GaAsO₄ (gallium arsenate) (space group C222₁) by HSE06 hybrid DFT -> volume of the conventional unit cell 379.6 Å³, number of formula units Z 4, volume per atom 15.82 Å³
GaCu₃ (space group Pm3̄m) by LAK -> volume of the conventional unit cell 51.49 Å³, number of formula units Z 1, volume per atom 12.87 Å³
Cu2HgGeSeTe3 (space group Cm) by DFT (PBEsol) -> volume of the conventional unit cell (Z = 2) 426.2 Å³, volume per atom 26.64 Å³
NiPt₃ (space group P4/mmm) by EAM (force field) (remark: not the ground state) -> volume of the conventional unit cell 55.40 Å³, number of atoms in the cell 4
LiBeAs (space group P63/mmc) by DFT (PBEsol) -> volume of the conventional unit cell 89.13 Å³, number of atoms in the cell 6
CoNi₄ (space group I4/m) by r²SCAN+rVV10 -> volume of the conventional unit cell 104.4 Å³, number of atoms in the cell 10
Hf₄Si₂CO (space group P3̄m1) by DFT (PBEsol) -> volume of the conventional unit cell 118.1 Å³, number of formula units Z 1
LaPtP (space group I4₁md) by r²SCAN+rVV10 -> volume of the conventional unit cell (12 atoms) 251.9 Å³
Ba₈IrPt₂Ag (space group P2/m) by r2SCAN meta-GGA -> volume of the conventional unit cell (Z = 1) 536.4 Å³
Ca₄NiAu₃ (space group Cm) by r2SCAN meta-GGA -> volume of the conventional unit cell (16 atoms) 390.9 Å³
HfTiIr₄Zn₂ (space group I4̄m2) by r2SCAN meta-GGA -> volume of the conventional unit cell (32 atoms) 474.7 Å³, volume per atom 14.83 Å³
Mn₄ZnGa₃Ge₄ (space group Amm2) by MACE-MPA-0 (machine-learned potential) -> volume of the conventional unit cell 359.3 Å³, number of atoms in the cell 24